With r2SCAN+rVV10, we obtain for CaLaPS in R3m (at 300 K) a κ$_{L}$ along a of 8.0 W m⁻¹ K⁻¹, a κ$_{L}$ along b of 8.0 W m⁻¹ K⁻¹ and a κ$_{L}$,c of 4.9 W m⁻¹ K⁻¹. Calculations on a (100)-oriented surface of orthorhombic praseodymium gallate (top layer 2 O, then Pr) with r2SCAN (remark: 4f levels left out) yield a position of filled surface states above the valence band edge of 0.45 eV, an unoccupied surface-state depth (E$_{c}$ − E$_{ss}$) of 0.80 eV and an isotropic surface stress f (tensile positive) of 1.3 N/m. Calculations on Co$_{2}$Si$_{3}$ in P$\bar{3}$m1 with r2SCAN yield a CIE 1976 lightness of 73, a CIE 1976 a* coordinate of -1, a CIELAB b* of 2 and a CIE 1976 a,b chroma of 2. Calculations on VTi$_{2}$Si$_{3}$C$_{6}$ in P3m1 (-2% uniaxial strain along [11-20]) with r2SCAN yield an avg. transverse strain ε$_{T}$ of 0.464 %. Calculations on Sr4GeS5 in I4 with HSE12s yield a lowest zone-center optical phonon frequency (negative if imaginary) of -49.27 1/cm. With r2SCAN, we obtain for MnTiN$_{2}$ in P2/c a formation energy of -1.20 eV atom⁻¹. With r2SCAN+U+rVV10, we obtain for PaTiCl$_{6}$ in C2/m a local magnetic moment on Pa of 1.00 Bohr magnetons and a local magnetic moment on Ti of 1.49 Bohr magnetons. Calculations on CsCl-type ScRu with r2SCAN yield a magnetization M of 0.00 μ_B/atom. With r2SCAN, we obtain for otavite (cadmium carbonate) a wavenumber of the most intense infrared band of 1398 1/cm, an infrared intensity I$_{IR}$ of the strongest IR-active phonon of 3283 km/mol, an IR intensity summed over all modes of 3908 km/mol and a max. polar LO freq. of 1546 1/cm. With r2SCAN and r2SCAN+rVV10, we obtain for Mg$_{2}$In$_{2}$Se$_{4}$S in P$\bar{3}$m1 a max. polar LO freq. of 323 1/cm. With PBEsol, we obtain for LuInSe2 in R3m a formation energy of -1.21 eV atom⁻¹. With PBEsol+DMFT at 600 K with a fixed double counting, paramagnetic, we obtain for Nb$_{3}$Fe$_{8}$Zn in P3m1 (double counting: fixed, bands: pbesol, kelvin: 600) a calculated paramagnetic-phase band gap from dynamical mean-field theory of 0.0 eV, a m*/m$_{DFT}$ from DMFT of 2.02, a Sommerfeld parameter γ per f.u. in dynamical mean-field theory (DMFT) of 108.8 mJ/(mol K²), a largest long-lived local moment along one axis in paramagnetic DMFT of 0.92 Bohr magnetons and a largest DMFT instantaneous on-site magnetic moment (z component) of 2.01 Bohr magnetons. Calculations on triclinic RbTl2UI8 in P-1 with r2SCAN+U yield a main component V$_{zz}$ of the EFG tensor at Rb of -3.12 ×10²¹ V/m², an asymmetry parameter η of the Rb EFG tensor of 0.66, a magnitude of e²qQ/h at the Rb site of 10.1 MHz, a Rb NQR frequency ν$_{NQR}$ (highest line) of 5.39 MHz, a main component V$_{zz}$ of the EFG tensor at Tl of 21.4 ×10²¹ V/m² and an asymmetry parameter η of the Tl EFG tensor of 0.52. Calculations on the (110) surface of NaSr4O4F in I4/m with r2SCAN yield a surface energy of 0.72 J/m^2. Calculations on substitutional calcium on the potassium site in K$_{2}$MgP$_{2}$S$_{6}$ in P2$_{1}$/c with the study of a defect in HSE06 (with r2SCAN+rVV10's lattice and size correction) yield a donor ionisation energy E$_{C}$ − E$_{D}$ calculated with HSE06 of 1.36 eV, a HSE06 defect acceptor level above the VBM of 2.86 eV and a deepest defect transition level measured from the nearer of the VBM and CBM (HSE06) of 1.36 eV. With GFN1-xTB (tight binding), we obtain for diamond cubic tin (+1.5% biaxial strain in the (001) plane) a total energy per atom referenced to zero strain of 2.846 meV atom⁻¹ and a mean in-plane stress (negative in compression) of 0.856 GPa.